DFT results

We ran r2SCAN meta-GGA on Na₃GaO(O₂)₂ (space group P1̄) and found that its unit cell volume (Z = 2) is 230.4 Å³ and its volume per atom is 12.80 Å³.
We ran DFT (PBEsol) on Ba₃B₂Hf₃O₁₂ (space group P6̄2m) and found that its conventional cell volume is 281.4 Å³ and its number of formula units Z is 1.
We ran DFT (PBEsol) on RhNiMg₂ (space group P4/mmm) and found that its unit cell volume (4 atoms) is 56.50 Å³.
We ran optB86b-vdW on CaPbBr₄ (space group Fdd2) and found that its cell volume V is 1643 Å³ and its number of atoms in the cell is 48.
We ran r2SCAN meta-GGA on TiWP₂ (space group P3̄m1) and found that its unit cell volume is 58.90 Å³, its number of formula units Z is 1 and its volume per atom is 14.72 Å³.
When Ca4CuSe5 (space group Immm) is calculated with PET-MAD-S 1.6 (machine-learned potential), the conventional cell volume is 490.0 Å³ and the number of formula units Z is 2.
We ran HSE06 hybrid DFT on GeMoO₄ (space group C2/m) and found that its conventional cell volume (Z = 4) is 242.2 Å³.
We ran r2SCAN meta-GGA on InGa₃P₂Sb₂ (space group Pm) and found that its cell volume (8 atoms) is 205.1 Å³.
When GaTe₂Se₄Cl₃ (space group Cm) is calculated with rev-vdW-DF2, the unit cell volume is 734.8 Å³, the number of formula units Z is 2 and the volume per atom is 36.74 Å³.
We ran DFT (PBE) on Pb3S2Se (space group C2/m) and found that its unit cell volume is 672.8 Å³, its number of atoms in the cell is 24 and its volume per atom is 28.03 Å³.
When La₂GaTe (space group P4/mmm) is calculated with TM, the unit cell volume (Z = 1) is 126.8 Å³.
When Zn₄SiGe₃O₁₂ (space group P1̄) is calculated with r2SCAN meta-GGA, the conventional cell volume is 181.0 Å³ and the number of formula units Z is 1.
When Hf₂TaSi₂ (space group P4/mbm) is calculated with DFT (PBEsol), the cell volume (Z = 2) is 168.1 Å³.
We ran DFT (PBEsol) on α-Ti (space group P6₃/mmc) and found that its unit-cell volume is 33.26 Å³ and its number of atoms in the cell is 2.
We ran r2SCAN meta-GGA on In₂TiF₆ (space group C2/m) (remark: doubtful: it relaxed to a cell whose proportions differ from the given one's by over 8%) and found that its unit cell volume (18 atoms) is 324.1 Å³.
We ran DFT (PBEsol) on Pt₂AgCu₃ (space group Amm2) and found that its unit cell volume is 163.5 Å³ and its number of formula units Z is 2.
We ran r2SCAN+rVV10 on MgCd₇Te₈ (space group F4̄3m) and found that its cell volume V is 2204 Å³, its number of formula units Z is 4 and its volume per atom is 34.44 Å³.
We ran r2SCAN meta-GGA on La₃Mg₇Ga₄ (space group C2/m) and found that its cell volume V is 668.9 Å³ and its number of atoms in the cell is 28.
When FePt₂Ni₂ (space group R3̄m) is calculated with EAM (force field), the volume of the unit cell (hexagonal axes, Z = 3) is 191.6 Å³.
When tetragonal perovskite CsPbIBr₂ (space group P4/mbm) is calculated with r2SCAN+rVV10, the volume of the conventional unit cell is 415.5 Å³, the number of atoms in the cell is 10 and the volume per atom is 41.55 Å³.
When Sc2YAlN4 (space group P4mm) is calculated with HSE06 hybrid DFT, the conventional cell volume is 93.34 Å³ and the number of formula units Z is 1.
We ran optB88-vdW on 2H-WTe₂ and found that its unit cell volume (Z = 2) is 163.9 Å³.
When Be₄Zn₄S₇Se (space group P3m1) is calculated with PET-OMat-S (machine-learned potential), the unit-cell volume is 283.0 Å³ and the number of formula units Z is 1.
We ran DFT-LDA on Cd₂TeSe (space group P4̄m2) and found that its volume of the conventional unit cell is 120.6 Å³ and its number of formula units Z is 1.